At the r2SCAN+rVV10 level, a-Se<sub>0.7</sub>Ga<sub>0.23</sub>Te<sub>0.07</sub> (remark: a learned potential made the glass; this method failed its lab check; its conductivities tend to be low) shows a Allen-Feldman thermal conductivity (100 K) of 0.140 W/(m K), a Allen-Feldman thermal conductivity (150 K) of 0.149 W/(m K), a Allen-Feldman thermal conductivity (200 K) of 0.152 W/(m K), a Allen-Feldman thermal conductivity (250 K) of 0.154 W/(m K), a Allen-Feldman thermal conductivity (400 K) of 0.156 W/(m K) and a Allen-Feldman thermal conductivity (500 K) of 0.157 W/(m K).
At the r2SCAN+rVV10 level, a-Te<sub>0.45</sub>Se<sub>0.38</sub>Ge<sub>0.17</sub> (remark: a learned potential made the glass; this method failed its lab check; its conductivities tend to be low) shows a Allen-Feldman thermal conductivity (100 K) of 0.115 W/(m K), a Allen-Feldman thermal conductivity (150 K) of 0.119 W/(m K), a Allen-Feldman thermal conductivity (200 K) of 0.121 W/(m K), a Allen-Feldman thermal conductivity (250 K) of 0.122 W/(m K), a Allen-Feldman thermal conductivity (400 K) of 0.123 W/(m K) and a Allen-Feldman thermal conductivity (500 K) of 0.123 W/(m K).
At the r2SCAN+rVV10 level, amorphous hafnium zirconium magnesium oxynitride (Hf<sub>0.8</sub>Zr<sub>0.11</sub>Mg<sub>0.09</sub>O<sub>1.057</sub>N<sub>0.569</sub>) (remark: a learned potential made the glass; this method failed its lab check; its conductivities tend to be low) shows a Allen-Feldman thermal conductivity (600 K) of 0.967 W/(m K).
According to r2SCAN+rVV10, a-Zr<sub>0.5</sub>Hf<sub>0.27</sub>La<sub>0.23</sub>O<sub>1.89</sub> (remark: a learned potential made the glass; this method failed its lab check; its conductivities tend to be low) has a Allen-Feldman thermal conductivity (600 K) of 0.981 W/(m K).
According to r2SCAN+rVV10, amorphous Zn45In39W16 oxide (remark: a learned potential made the glass; this method failed its lab check; its conductivities tend to be low) has a Allen-Feldman thermal conductivity (600 K) of 0.778 W/(m K).
At the r2SCAN+rVV10 level, a-S<sub>0.71</sub>Si<sub>0.13</sub>In<sub>0.1</sub>As<sub>0.06</sub> (remark: a learned potential made the glass; this method failed its lab check; its conductivities tend to be low) shows a Allen-Feldman thermal conductivity (600 K) of 0.182 W/(m K).
At the r2SCAN+rVV10 level, amorphous Sb37Ge14S49 (remark: a learned potential made the glass; this method failed its lab check; its conductivities tend to be low) shows a Allen-Feldman thermal conductivity (600 K) of 0.176 W/(m K).
At the r2SCAN+rVV10 level, a-Si<sub>0.51</sub>Sr<sub>0.34</sub>Al<sub>0.15</sub>O<sub>1.58</sub> (remark: a learned potential made the glass; this method failed its lab check; its conductivities tend to be low) shows a Allen-Feldman thermal conductivity (600 K) of 0.783 W/(m K).
At the r2SCAN+rVV10 level, amorphous zinc tin oxide (Sn/(Zn+Sn) = 0.23) (remark: a learned potential made the glass; this method failed its lab check; its conductivities tend to be low) shows a Allen-Feldman thermal conductivity (600 K) of 0.881 W/(m K).
At the r2SCAN+rVV10 level, amorphous Si oxynitride with 5% N (remark: a learned potential made the glass; the cells have voids; this method failed its lab check; its conductivities tend to be low) shows a Allen-Feldman thermal conductivity (100 K) of 0.456 W/(m K), a Allen-Feldman thermal conductivity (150 K) of 0.647 W/(m K), a Allen-Feldman thermal conductivity (200 K) of 0.783 W/(m K), a Allen-Feldman thermal conductivity (250 K) of 0.882 W/(m K), a Allen-Feldman thermal conductivity (400 K) of 1.06 W/(m K) and a Allen-Feldman thermal conductivity (500 K) of 1.12 W/(m K).
At the r2SCAN+rVV10 level, amorphous Sn62Ge16In11Zn11 oxide (remark: a learned potential made the glass; this method failed its lab check; its conductivities tend to be low) shows a Allen-Feldman thermal conductivity (100 K) of 0.418 W/(m K), a Allen-Feldman thermal conductivity (150 K) of 0.554 W/(m K), a Allen-Feldman thermal conductivity (200 K) of 0.648 W/(m K), a Allen-Feldman thermal conductivity (250 K) of 0.714 W/(m K), a Allen-Feldman thermal conductivity (400 K) of 0.817 W/(m K) and a Allen-Feldman thermal conductivity (500 K) of 0.848 W/(m K).
According to r2SCAN+rVV10, amorphous Si0.154C0.846:H (35 at.% H, ρ = 2.283 g/cm³) (remark: a learned potential made the glass; the glass is under strong stress; this method failed its lab check; its conductivities tend to be low) has a Allen-Feldman thermal conductivity (600 K) of 1.40 W/(m K).
At the r2SCAN+rVV10 level, a-Sn<sub>0.52</sub>Zn<sub>0.32</sub>W<sub>0.16</sub>O<sub>1.84</sub> (remark: a learned potential made the glass; this method failed its lab check; its conductivities tend to be low) shows a Allen-Feldman thermal conductivity (100 K) of 0.389 W/(m K), a Allen-Feldman thermal conductivity (150 K) of 0.506 W/(m K), a Allen-Feldman thermal conductivity (200 K) of 0.584 W/(m K), a Allen-Feldman thermal conductivity (250 K) of 0.639 W/(m K), a Allen-Feldman thermal conductivity (400 K) of 0.726 W/(m K) and a Allen-Feldman thermal conductivity (500 K) of 0.752 W/(m K).
At the r2SCAN+rVV10 level, amorphous Ge50Zn40Al10 oxide (remark: a learned potential made the glass; this method failed its lab check; its conductivities tend to be low) shows a Allen-Feldman thermal conductivity (600 K) of 0.841 W/(m K).
At the r2SCAN+rVV10 level, a-BCNH (atomic ratio B:C:N:H = 19:61:8:12, mass density 2.647 g cm⁻³) (remark: a learned potential made the glass; the glass is under strong stress; this method failed its lab check; its conductivities tend to be low) shows a Allen-Feldman thermal conductivity (100 K) of 0.440 W/(m K), a Allen-Feldman thermal conductivity (150 K) of 0.822 W/(m K), a Allen-Feldman thermal conductivity (200 K) of 1.20 W/(m K), a Allen-Feldman thermal conductivity (250 K) of 1.55 W/(m K), a Allen-Feldman thermal conductivity (400 K) of 2.28 W/(m K) and a Allen-Feldman thermal conductivity (500 K) of 2.57 W/(m K).
According to r2SCAN+rVV10, amorphous Si50K30P15Na5 oxide (remark: a learned potential made the glass; this method failed its lab check; its conductivities tend to be low) has a Allen-Feldman thermal conductivity (100 K) of 0.322 W/(m K), a Allen-Feldman thermal conductivity (150 K) of 0.404 W/(m K), a Allen-Feldman thermal conductivity (200 K) of 0.459 W/(m K), a Allen-Feldman thermal conductivity (250 K) of 0.499 W/(m K), a Allen-Feldman thermal conductivity (400 K) of 0.574 W/(m K) and a Allen-Feldman thermal conductivity (500 K) of 0.602 W/(m K).